Computed values

Crystal  Space group  Theory  Remark  Result
rhombohedral Ba₂EuBiO₆  R3̄  DFT-HSE06  -  volume of the unit cell (hexagonal axes) 483.3 Å³; number of atoms in the cell 30; volume per atom 16.11 Å³
Au2Ge  I41/amd  SevenNet-l3i5 (machine-learned potential)  doubtful  unit cell volume 241.5 Å³; number of atoms in the cell 12
cubic Tb₃Al  Pm3̄m  DFT-r2SCAN  -  conventional cell volume (Z = 1) 108.0 Å³
rhombohedral SrZrP₂  R3̄m  DFT-r2SCAN  -  volume of the conventional unit cell (hexagonal axes, 12 atoms) 277.4 Å³
tetragonal BaZn₂Si₂  I4/mmm  PET-OMAD-S (machine-learned potential)  -  unit cell volume 198.1 Å³; number of formula units Z 2
tetragonal PtAl₅  I4/mcm  PET-MAD-S 1.6 (machine-learned potential)  -  cell volume (24 atoms) 396.4 Å³; volume per atom 16.52 Å³
orthorhombic MgZn₇O₈  Amm2  MACE-MPA-0 (machine-learned potential)  -  volume of the unit cell 396.6 Å³; number of atoms in the cell 32
hexagonal ReIr₃  P6₃/mmc  AM05  -  unit cell volume 112.0 Å³; number of atoms in the cell 8
monoclinic LaCu₂Au₄  C2/c  DFT-r2SCAN  -  cell volume 514.6 Å³; number of formula units Z 4
RePtMo2S8  P-6m2  BEEF-vdW  -  unit-cell volume 240.2 Å³; number of atoms in the cell 12
tetragonal PdHgIn₄  P4/mmm  DFT-r2SCAN  -  unit cell volume (6 atoms) 145.9 Å³
tetragonal SiGe₇  P4̄m2  AM05  -  conventional cell volume 182.0 Å³; number of formula units Z 1
monoclinic BaB₂O₃F₂  P2₁  DFT-r2SCAN  -  cell volume (Z = 2) 175.0 Å³
SiS2  P21/c  r²SCAN+rVV10  -  unit cell volume (12 atoms) 273.7 Å³; volume per atom 22.81 Å³
Ca2Au2SbAs  P3m1  DFT-r2SCAN  -  cell volume 143.3 Å³; number of formula units Z 1
rhombohedral Y₂Ni₃Ir  R3̄m  DFT-r2SCAN  -  volume of the unit cell (hexagonal axes, Z = 3) 283.7 Å³
trigonal InAl₂P₃  P3m1  rVV10  -  unit cell volume (6 atoms) 120.9 Å³
tetragonal Li₂BF₅  I4₁/amd  PET-MAD-S 1.6 (machine-learned potential)  -  unit cell volume (32 atoms) 315.6 Å³
Ga3AlAsSb3  P3m1  r²SCAN+SOC  -  unit cell volume 219.9 Å³; number of atoms in the cell 8
Pb3ZrTi2O9  Pm  DFT-PBEsol  -  conventional cell volume (Z = 1) 197.4 Å³; volume per atom 13.16 Å³
trigonal GaYP₂  P3m1  DFT-PBE  -  volume of the conventional unit cell 104.6 Å³; number of atoms in the cell 4
Zr7O8N4  P1  DFT-HSE06  -  cell volume (Z = 1) 230.1 Å³
Ca5(BO3)3F  Cm  PBE+D3  -  volume of the conventional unit cell 453.6 Å³; number of atoms in the cell 36; volume per atom 12.60 Å³
orthorhombic BaTiO₃  -  PET-OMat-S (machine-learned potential)  -  unit-cell volume 135.9 Å³; number of atoms in the cell 10; volume per atom 13.59 Å³